First-principles data

[r²SCAN] Ba8AgAu2 (space group #12): asymmetry parameter of the electric field gradient at Ag = 0.84
[r²SCAN] LiMgHf2Rh4 (space group #166): asymmetry parameter of the electric field gradient at Hf = 0.00, absolute value of eQV_zz/h at the hafnium nucleus = 15.9 MHz, maximum hafnium nuclear quadrupole resonance (NQR) frequency = 3.40 MHz
[r²SCAN] MoPd2Au (space group #160): asymmetry parameter of the electric field gradient at Mo = 0.00
[r²SCAN] Cr3CoIr4 (space group I4/mmm): asymmetry parameter of the electric field gradient at Co = 0.00
[r²SCAN] ZnMn2S4 (space group #227): asymmetry parameter of the electric field gradient at S = 0.00, absolute value of eQV_zz/h at the sulfur nucleus = 2.90 MHz, maximum sulfur nuclear quadrupole resonance (NQR) frequency = 1.45 MHz
[r²SCAN] Ti4GeN2S (space group P-6m2): asymmetry parameter of the electric field gradient at S = 0.00, absolute value of eQV_zz/h at the sulfur nucleus = 5.48 MHz, maximum sulfur nuclear quadrupole resonance (NQR) frequency = 2.74 MHz